Mn1 Rh1 Se4 (P2/m, #10) / r2SCAN+rVV10 / layer thickness between outermost nuclei 2.91 Å / layer spacing in the crystal 5.29 Å / shortest contact between layers 3.28 Å